Calculated properties

1. trigonal Ni2LaAs2 [P-3m1], in the unit cell of SrNi2As2: r²SCAN bulk resistivity × MFP, c direction 15.78 10⁻¹⁶ Ω m²
2. tetragonal CdZrMg [P4/nmm]: r²SCAN bulk resistivity × MFP, c direction 29.67 10⁻¹⁶ Ω m²
3. tetragonal RhIrBaP2 [I-4m2]: GGA-PBEsol (remark: doubtful) bulk resistivity × MFP, c direction 15.11 10⁻¹⁶ Ω m²
4. ZrN [P-62m], on the lattice of ZrO: GGA-PBEsol bulk resistivity × MFP, c direction 8.486 10⁻¹⁶ Ω m²
5. rhombohedral Lu3N2 [R-3m]: GGA-PBEsol bulk resistivity × MFP, c direction 58.60 10⁻¹⁶ Ω m²